Calculated properties

Sr3NbO4 (space group Pm-3m, #221) by GGA-PBEsol -> conventional cell volume 118.1 Å³, number of atoms in the cell 8, volume per atom 14.76 Å³
fcc Ag by r²SCAN -> unit cell volume 69.46 Å³, number of atoms in the cell 4
Ag3CuCo2Sn2 (space group P-4m2) by PET-OMat-S (machine-learned potential) -> conventional cell volume 129.3 Å³, number of atoms in the cell 8
CuSc5O8 (space group F-43m, #216) by HSE -> unit cell volume 687.1 Å³, number of atoms in the cell 56